DFT results

crystal; symmetry; system; theory; remark; result; experimental value
Ag3PS4; #218; -; r2SCAN+SOC; The undoped crystal's own electrons and holes change the coefficient by 10 μV/K or more up to 10¹⁸ per cm³ at 900 K, and the second set's often at heavier doping and lower temperature too. Those values hang on the gap, and on giving electrons and holes the same relaxation time. r2SCAN usually makes a gap too narrow. HSE06 gives these bands a gap of 1.86 eV; n_i(900 K) 4.7e+16 cm^-3; -
RuSrGe; #129; -; r2SCAN+rVV10; -; "wavelength of the dip in R(λ) 460 nm; reflectivity at the dip 38 %"; -
Fe4Zr4Si7; #139; -; r²SCAN; -; "imaginary part of the dielectric constant due to interband transitions at 0.5 eV 64; imaginary part of the dielectric constant due to interband transitions at 0.75 eV 42; imaginary part of the dielectric constant due to interband transitions at 1 eV 35; imaginary part of the dielectric constant due to interband transitions at 1.25 eV 26; imaginary part of the dielectric constant due to interband transitions at 1.5 eV 25; imaginary part of the dielectric constant due to interband transitions at 2 eV 20"; -
ScAu contact on GaN(10-10); -; -; r2SCAN with HSE06 band edges; this method failed its lab check; "n-type Schottky barrier 0.24 eV; p-type Schottky barrier 2.91 eV"; -
HfNbO4; I41md; (310) surface, ending in 2 O over HfNb, from the bulk band edges; r²SCAN; -; E_vac − E_CBM 3.92 eV; -
Au(111)/HfO2(101) (tetragonal zirconia type); -; -; r2SCAN+rVV10; this method failed a lab check: a work of adhesion's change between two substrates; "work of interfacial separation per unit area 0.70 J/m²; W_ad (capped at 2γ_metal) 0.70 J/m²; contact angle 115 degrees"; -
monoclinic ZrO2; #14; Ru at an interstitial site; HSE06; further charges may be stable; "ZPL for capture of a valence-band hole (initial charge state +1) 2.88 eV; Franck–Condon shift for hole capture at charge +1 1.57 eV; average phonon energy for hole capture in charge state +1 42 meV; classical hole capture barrier (q = +1) 0.27 eV; emission maximum assuming radiative hole capture by a center of charge +1 1.31 eV; emission FWHM at 300 K for hole capture in charge state +1 0.74 eV"; -
USc2Cs3S6; #12; -; HSE06; -; theoretical energy gap 0.47 eV; -
InGaAs2; I-42d; -; HSE06+SOC; -; "Seebeck coefficient along a at zero doping and T = 600 K -517 uV/K; Seebeck coefficient along a at zero doping and T = 900 K -332 uV/K; Seebeck coefficient along c at zero doping and T = 600 K -512 uV/K; Seebeck coefficient along c at zero doping and T = 900 K -329 uV/K"; -
Pm-3m VRh3(110) on Im-3m W(110); -; -; r2SCAN+rVV10; -; "interface separation energy 5.32 J/m²; shortest distance across the interface 2.47 angstrom; contact potential difference Φ(VRh3) − Φ(W) -0.677 eV"; -
Bi2Se2S; #166; -; HSE06+SOC; -; "ratio of a-axis electrical conductivity to relaxation time at 300 K without doping 0.041 ×10¹⁸ per Ω m s; ratio of a-axis electrical conductivity to relaxation time at 600 K without doping 0.44 ×10¹⁸ per Ω m s; ratio of a-axis electrical conductivity to relaxation time at 900 K without doping 1.5 ×10¹⁸ per Ω m s; undoped electrical conductivity over relaxation time along the c axis at 300 K 0.017 ×10¹⁸ per Ω m s; undoped electrical conductivity over relaxation time along the c axis at 600 K 0.15 ×10¹⁸ per Ω m s; undoped electrical conductivity over relaxation time along the c axis at 900 K 0.45 ×10¹⁸ per Ω m s"; -
Ba2TaO4; I4/mmm; at 6 GPa; r²SCAN; -; "a-axis lattice constant 4.033 angstrom; lattice parameter c 13.21 angstrom; crystallographic density D_x 8.034 g/cm^3; average nearest-neighbor distance 2.184 angstrom; smallest first-neighbour distance of tantalum 2.016 angstrom; maximum distance from Ta to its first-shell neighbors 2.017 angstrom"; -
Na2SiSeO6; #146; in the unit cell of Na2SiTeO6; HSE06+BSE; -; "binding energy of the lowest zero-momentum exciton 1.670 eV; lowest bright exciton energy 3.367 eV"; -
Sc2Te3; #70; (001)-oriented surface, ScTe2 termination above Sc2Te2, from the bulk band edges; r2SCAN+rVV10; -; VBM depth below vacuum 4.89 eV; -
α-EuB2O4; -; europium-151 Mössbauer spectra; r²SCAN; -; "δ_IS (Eu, rel. to EuF3) -14.2 mm/s; nuclear quadrupole coupling constant of europium 4.08 mm/s; electric field gradient V_zz at Eu 3.25 ×10²¹ V/m²; Eu quadrupolar asymmetry parameter η_Q 0.56"; -
NbO2; #61; -; r²SCAN; -; "crystallographic density D_x 6.33 g/cm^3; cohesive energy of the solid 6.78 eV per atom; DOS at the Fermi level 0.115 per eV per atom"; NbO2 (tetragonal, I41/a): density 5.9 g/cm³ (theoretical density), cohesive energy 6.9272 eV per atom (0 K)